Computed values

DFT (PBEsol) gives Be5Ti (P6/mmm) a unit cell volume (Z = 1) of 55.66 Å³ and a volume per atom of 9.277 Å³.